| formula | symmetry | functional | result |
|---|---|---|---|
| Ti8BiSb2 | C2/m | DFT-r2SCAN | cell volume V (22 atoms) 415.6 Å³ |
| tetragonal lead mercury hydride (Pb₂HgH₆) | I4/mmm | DFT-PBEsol | unit cell volume (Z = 2) 216.2 Å³; volume per atom 12.01 Å³ |
| monoclinic Pd₆NiAg₂Sn₃ intermetallic | C2/m | SevenNet-l3i5 (machine-learned potential) | conventional cell volume 402.2 Å³; number of formula units Z 2 |
| orthorhombic Pb₃S₂Se | Immm | optB88-vdW | unit-cell volume (Z = 2) 341.8 Å³ |